Calculated properties

## ZrSnO4 (Pmmm), temperature: 300
Boltzmann equation in the hybrid HSE06 results
average lattice thermal conductivity at 300 K from the Boltzmann transport equation (HSE06): 25.08 W/(m·K)
HSE06-BTE phonon thermal conductivity at 300 K, minimised over all directions: 21.17 W/(m·K)
anisotropy factor κ_lat(max)/κ_lat(min) at T = 300 K from the BTE with the HSE06 hybrid functional: 1.52
average phonon broadening relative to mode frequency at 300 K from the BTE with the HSE06 hybrid functional: 1.30 %
relative weight of the Wigner coherence term in κ_lat at 300 K (BTE with the HSE06 hybrid functional): 1.83 %

## Cu4ZnAl (C2/m), -0.75% biaxial strain in the (100) plane
PBEsol results
remark: without LO-TO splitting
top zone-centre optical mode: 327 cm^-1

## CaYGa6 (Pmm2, no. 25)
r2SCAN results
perceptual lightness L*: 85
CIELAB red-green coordinate a*: 1
b*: 1
CIELAB chroma C*: 2

## CaLa2Au6 (P6/mmm)
r2SCAN results
incompressibility: 77 GPa